chalcopyrite ZnSnP₂
functional: HSE06
assured electron Fermi-surface complexity factor Nv*K* at the HSE06 level: 0.9
assured electron DOS mass mde calculated with the HSE06 hybrid functional: 0.11 m_0
HSE06 minimum same-k energy spacing from the lowest conduction band to the next near the conduction band minimum (up to 5 eV): 0.25 eV
heavier-carrier mean m* from HSE06: 0.49 m_0